Simulation summary

Formula	Symmetry	Functional	Result
CoBeSi2O6	Ibam	r²SCAN+U	dNN(Si–O) 1.62 Å; dNN(Be–O) 1.63 Å; dNN(Co–O) 1.97 Å
Sc-Zn-In compound Sc2Zn3In3	Pmmm	DFT (r2SCAN)	dNN(Zn–In) 2.92 Å; shortest Zn–Zn distance 2.93 Å; dNN(Sc–Zn) 2.97 Å; shortest In–In distance 3.02 Å